Q: What does r2SCAN+rVV10 give for tetragonal Ba₂PdAu₃Sb₄ [P4̄m2, #115]?
A: The number of electrons in occupied 5s states per Sb atom is 1.8, the antimony 5s band centre (filled states only, Fermi level at zero) is -9.57 eV, the number of electrons in occupied 5p states per Sb atom is 3.8 and the antimony 5p band centre (filled states only, Fermi level at zero) is -3.33 eV.

Task: estimate the DFT (r2SCAN) result for orthorhombic Sr₃Pt₂P₃ [Cmcm, #63].
Answer: number of electrons in occupied 5d states per Pt atom 9.2, platinum 5d band centre (filled states only, Fermi level at zero) -3.40 eV, number of electrons in occupied 3p states per P atom 4.2 and phosphorus 3p band centre (filled states only, Fermi level at zero) -3.27 eV

Q: What does DFT (r2SCAN) give for orthorhombic YSc₇ [Immm, #71]?
A: The number of electrons in occupied 4d states per Y atom is 2.3, the yttrium 4d band centre (filled states only, Fermi level at zero) is -0.97 eV, the number of electrons in occupied 3d states per Sc atom is 1.8 and the scandium 3d band centre (filled states only, Fermi level at zero) is -0.86 eV.

Q: What does DFT (r2SCAN) give for orthorhombic CaAg₃Al₂ [Cmmm, #65]?
A: The number of electrons in occupied 4d states per Ag atom is 9.8, the silver 4d band centre (filled states only, Fermi level at zero) is -5.42 eV, the number of electrons in occupied 3p states per Al atom is 2.8 and the aluminum 3p band centre (filled states only, Fermi level at zero) is -3.00 eV.

Task: estimate the r2SCAN+rVV10 result for orthorhombic La₄BiSbN [Cmcm, #63].
Answer: number of electrons in occupied 5d states per La atom 1.9, lanthanum 5d band centre (filled states only, Fermi level at zero) -2.21 eV, number of electrons in occupied 4f states per La atom 0.2, lanthanum 4f band centre (filled states only, Fermi level at zero) -2.11 eV, number of electrons in occupied 6s states per Bi atom 1.6 and bismuth 6s band centre (filled states only, Fermi level at zero) -10.95 eV

Q: What does DFT (r2SCAN) give for Ba3Y2MoO9 [Immm]?
A: The number of electrons in occupied 5p states per Ba atom is 5.9, the DOS-weighted average of E − E_VBM over occupied Ba 5p states is -11.57 eV, the number of electrons in occupied 4d states per Y atom is 1.3, the DOS-weighted average of E − E_VBM over occupied Y 4d states is -2.60 eV, the number of electrons in occupied 4d states per Mo atom is 3.3 and the DOS-weighted average of E − E_VBM over occupied Mo 4d states is -4.81 eV.

Q: What does DFT (r2SCAN) give for orthorhombic Mg₂Pd₃Cu₃ [Pmmm, #47]?
A: The number of electrons in occupied 4d states per Pd atom is 9.6, the palladium 4d band centre (filled states only, Fermi level at zero) is -2.98 eV, the number of electrons in occupied 3d states per Cu atom is 9.8 and the copper 3d band centre (filled states only, Fermi level at zero) is -2.62 eV.

Task: estimate the r2SCAN+rVV10 result for orthorhombic tungsten(VI) dichloride dioxide [Pmc2₁, #26].
Answer: number of electrons in occupied 5d states per W atom 3.2, DOS-weighted average of E − E_VBM over occupied W 5d states -3.97 eV, number of electrons in occupied 2p states per O atom 4.7, DOS-weighted average of E − E_VBM over occupied O 2p states -3.16 eV, number of electrons in occupied 3p states per Cl atom 5.3 and DOS-weighted average of E − E_VBM over occupied Cl 3p states -1.08 eV

Task: estimate the DFT (r2SCAN) result for tetragonal Mn₂PdPt₉ [P4/mmm, #123].
Answer: number of electrons in occupied 3d states per Mn atom 5.5, manganese 3d band centre (filled states only, Fermi level at zero) -2.96 eV, number of electrons in occupied 4d states per Pd atom 9.3, palladium 4d band centre (filled states only, Fermi level at zero) -2.75 eV, number of electrons in occupied 5d states per Pt atom 9.0 and platinum 5d band centre (filled states only, Fermi level at zero) -3.44 eV

Task: estimate the r2SCAN+rVV10 result for orthorhombic C₄H₈N₂O₂ [Pbca, #61].
Answer: number of electrons in occupied 2p states per C atom 2.6, DOS-weighted average of E − E_VBM over occupied C 2p states -5.54 eV, number of electrons in occupied 1s states per H atom 0.7, DOS-weighted average of E − E_VBM over occupied H 1s states -5.98 eV, number of electrons in occupied 2p states per O atom 4.7 and DOS-weighted average of E − E_VBM over occupied O 2p states -3.00 eV

Q: What does r2SCAN+U give for rhombohedral Sr₆Ni₅O₁₅ [R32, #155]?
A: The number of electrons in occupied 3d states per Ni atom is 8.0, the DOS-weighted average of E − E_VBM over occupied Ni 3d states is -3.98 eV, the number of electrons in occupied 2p states per O atom is 5.1 and the DOS-weighted average of E − E_VBM over occupied O 2p states is -2.76 eV.

Task: estimate the DFT (r2SCAN) result for hexagonal Zr₄AlSnC₂ [P6̄m2, #187].
Answer: number of electrons in occupied 4d states per Zr atom 2.9, zirconium 4d band centre (filled states only, Fermi level at zero) -2.56 eV, number of electrons in occupied 3p states per Al atom 2.2, aluminum 3p band centre (filled states only, Fermi level at zero) -1.94 eV, number of electrons in occupied 5s states per Sn atom 1.4 and tin 5s band centre (filled states only, Fermi level at zero) -7.63 eV